{"compound": "BaSe2", "space_group": "C2/c", "method": "r2SCAN+SOC", "remark": "The undoped crystal's own electrons and holes change the coefficient by 10 μV/K or more up to 10¹⁹ per cm³ at 900 K, and the second set's often at heavier doping and lower temperature too. Those values, of which some even have their sign reversed, hang on the gap, and on giving electrons and holes the same relaxation time. r2SCAN usually makes a gap too narrow. HSE06 gives these bands a gap of 1.58 eV", "undoped Seebeck coefficient at 600 K in the density-of-states scattering model [μV/K]": -830, "undoped Seebeck coefficient at 900 K in the density-of-states scattering model [μV/K]": -627}
{"compound": "CrBr3", "space_group": "R-3", "method": "HSE06", "computed energy band gap of an isolated layer [eV]": 3.14}
{"compound": "rock-salt VN", "space_group": "Fm-3m", "method": "r2SCAN+D3", "V spin moment [Bohr magnetons]": 1.02}
{"compound": "LiGeBO4", "space_group": "I-4, #82", "system": "hole-type charge carriers", "method": "HSE06+SOC", "900 K Seebeck coefficient when doped to 1e+18 carriers per cubic centimeter [μV/K]": 915, "900 K Seebeck coefficient when doped to 1e+19 carriers per cubic centimeter [μV/K]": 716, "900 K Seebeck coefficient when doped to 1e+20 carriers per cubic centimeter [μV/K]": 518, "900 K Seebeck coefficient when doped to 1e+21 carriers per cubic centimeter [μV/K]": 319}
{"compound": "MgPd14As", "space_group": "Amm2, #38", "method": "r²SCAN", "plasma frequency [eV]": 3.08, "root mean square (RMS) electron velocity on the Fermi surface [×10⁵ m/s]": 2.22, "ρ0λ product [×10⁻¹⁶ Ω m²]": 13.3, "plasma frequency along the direction where it is lowest [eV]": 2.62, "maximum plasma energy ħω_p [eV]": 3.40, "product of resistivity and electron mean free path along the most favourable axis [×10⁻¹⁶ Ω m²]": 11.7}
{"compound": "ordered Mg0.2Hg0.8Te", "space_group": "R3m, #160", "method": "HSE06", "computed electronic band gap [eV]": 0.28}
{"compound": "C9H5N", "space_group": "P-1, #2", "method": "HSE06+D3(BJ)", "computed Eg^dir [eV]": 3.889, "reciprocal of the direction-averaged inverse hole effective mass [m0]": 3.084}
{"compound": "In3PSb2", "space_group": "Imm2, #44", "method": "AM05", "Debye temperature from elastic wave velocities [K]": 220.5}
{"compound": "Au (111)/Hf5Si3 (0001) stack", "method": "r2SCAN+rVV10", "separation work [J/m²]": 4.02, "shortest nearest-neighbour distance across the interface [angstrom]": 2.47, "work function of Au minus that of Hf5Si3 [eV]": 2.09}
{"compound": "La4Pd2Sn5", "space_group": "C2/m", "method": "PET-OMAD-S (machine-learned potential)", "E_f [eV atom⁻¹]": -0.93}
{"compound": "ScPdAg2", "space_group": "F-43m", "method": "r²SCAN", "E_f [eV atom⁻¹]": -0.38}
{"compound": "ordered Mg0.5Zn0.5Se", "space_group": "Cm, #8", "method": "r2SCAN+rVV10 and r2SCAN", "remark": "signs depend on the cell's orientation", "piezoelectric coefficient d31 [pC/N]": 0.8, "piezoelectric coefficient d32 [pC/N]": -1.8, "piezoelectric coefficient d33 [pC/N]": 1.0, "piezoelectric coefficient d35 [pC/N]": -3.3}
{"compound": "CaLaGaO4", "space_group": "Pnma, #62", "system": "electron carriers", "method": "r2SCAN+SOC", "900 K Seebeck coefficient when doped to 1e+18 carriers per cubic centimeter [μV/K]": -545, "900 K Seebeck coefficient when doped to 1e+19 carriers per cubic centimeter [μV/K]": -349, "900 K Seebeck coefficient when doped to 1e+20 carriers per cubic centimeter [μV/K]": -166}
{"compound": "melt-quenched amorphous HfSiO (atomic ratio Hf:Si:O = 16.7:16.7:66.7)", "system": "Cl(O), site-to-site average", "method": "HSE06", "remark": "this method missed its lab check; a learned potential made the glass; only 1 of 6 sites gave a value", "unrelaxed charge transition level from E_VBM, -1 → 0 in the -1 geometry [eV]": 2.58, "vertical charge transition level below the CBM, charge -1 to 0 [eV]": 3.30}
{"compound": "CaScIrO6", "space_group": "P-31c, #163", "system": "for T = 300 K", "method": "r²SCAN", "50% thermal conductivity accumulation frequency [1/cm]": 56, "90% thermal conductivity accumulation frequency [1/cm]": 136}
{"compound": "PtCoO2 (0001)/Bi12SiO20 (100) stack", "method": "r2SCAN+rVV10", "shortest nearest-neighbour distance across the interface [angstrom]": 1.99}
{"compound": "CdAlAsSe", "space_group": "R3m, #160", "system": "pair of Al_Cd and Cd_Al antisite defects, charge: 0", "method": "r2SCAN+rVV10", "energy required to interchange two atoms on nearby lattice sites [eV]": 0.31}
{"compound": "PdSiF6", "space_group": "R-3, #148", "method": "r²SCAN", "electron effective mass m* [m0]": 16.00}
{"compound": "La2SiO5", "space_group": "P21/c, #14", "system": "Si(i), defect formation energy minimized over growth conditions", "method": "r2SCAN with HSE06 band edges", "remark": "further charges may be stable", "energy of defect formation with the Fermi level at the gap centre [eV]": 1.75}
{"compound": "In3AsSe3", "space_group": "Pmn21, #31", "method": "r2SCAN+rVV10 and r2SCAN", "stiffness matrix element C11 [GPa]": 73.6, "stiffness matrix element C12 [GPa]": 9.6, "stiffness matrix element C13 [GPa]": 22.4, "stiffness matrix element C22 [GPa]": 64.4, "stiffness matrix element C23 [GPa]": 23.6, "stiffness matrix element C33 [GPa]": 41.4}
{"compound": "CaYAlO4", "space_group": "I4mm", "method": "r²SCAN", "pressure coefficient of the band gap dE_g/dP [meV/GPa]": -5.6, "computed band-gap deformation potential dE_g/d ln V [eV]": 1.01, "computed direct-gap volume deformation potential aV [eV]": 0.16, "bulk modulus [GPa]": 180}
{"compound": "BaAg5In7", "space_group": "Imm2, #44", "method": "r²SCAN", "colour parameter L*": 89, "a* coordinate in CIELAB color space": 0.00, "b* coordinate in CIELAB colour space": 2, "C* value in CIELAB color space": 2}
{"compound": "MgIn2HfO6", "space_group": "R3, #146", "system": "for T = 300 K", "method": "r²SCAN", "lattice thermal conductivity along the a axis [W m⁻¹ K⁻¹]": 7.7, "κL,b [W m⁻¹ K⁻¹]": 7.7, "lattice thermal conductivity along the c axis [W m⁻¹ K⁻¹]": 8.1}
{"compound": "weberite-type La3TaO7", "space_group": "Cmcm", "system": "interstitial Al", "method": "r²SCAN", "insertion voltage V_ins (one Al atom added) [V]": -0.81, "V(host + one Al atom) − V(host) [Å^3]": 22.3, "total magnetic moment of the cell with one extra Al atom relative to the pristine cell [Bohr magnetons]": 1}
{"compound": "ZnMnF4", "space_group": "C2/c, #15", "method": "r2SCAN+U", "maximum local spin magnetic moment μ_spin within a sphere [Bohr magnetons]": 4.26, "average spin splitting in the highest 1 eV of occupied states [eV]": 0.076, "mean spin-splitting energy over the first 1 eV of the unoccupied bands [eV]": 0.019, "energy difference E_non-AM − EAM between the most stable non-altermagnetic and altermagnetic orders [meV per magnetic atom]": -0.1}
{"compound": "PuZnPN", "space_group": "R-3m, #166", "method": "HSE06", "computed bandgap Eg for a single spin orientation [eV]": 1.72}
{"compound": "MAB phase Mn2AlB2", "space_group": "Cmmm", "system": "at 300 K", "method": "r²SCAN", "median free path of the heat carriers [nm]": 53, "thermal-conductivity-weighted median phonon group velocity [km s⁻¹]": 4.2, "median heat-carrier lifetime [ps]": 13}
{"compound": "MnFe2Ir", "space_group": "P4/mmm, #123", "method": "r²SCAN", "electric field gradient Vzz at Mn [×10²¹ V/m²]": 2.04, "Mn quadrupolar asymmetry parameter ηQ": 0.00, "magnitude of the Mn quadrupole coupling constant [MHz]": 16.2, "maximum manganese nuclear quadrupole resonance (NQR) frequency [MHz]": 4.87, "electric field gradient Vzz at Fe [×10²¹ V/m²]": -3.44}
{"compound": "beta-NiMn", "system": "Pb(Mn), 1 out of 16", "method": "r²SCAN", "substitution energy E_sub [eV]": 1.90}
{"compound": "NiAs-type NiTe", "space_group": "P63/mmc", "method": "r²SCAN", "electric field gradient Vzz at Ni [×10²¹ V/m²]": -1.69, "Ni quadrupolar asymmetry parameter ηQ": 0.00, "magnitude of the Ni quadrupole coupling constant [MHz]": 6.64, "maximum nickel nuclear quadrupole resonance (NQR) frequency [MHz]": 3.32, "electric field gradient Vzz at Te [×10²¹ V/m²]": 1.44, "Te quadrupolar asymmetry parameter ηQ": 0.00}
{"compound": "TiIrSi", "space_group": "Pnma, #62", "system": "under uniaxial strain of -1% in the [001] direction", "method": "r²SCAN", "volume per atom [Å³/atom]": 14.5}
{"compound": "Ba5(PO4)3Cl", "space_group": "P63/m, #176", "method": "an estimate of Ce³⁺'s light (r2SCAN+U ΔSCF and a learned potential's force constants, scaled to measurement)", "est. Ce(III) 5d-to-4f transition energy in emission [eV]": 3.49}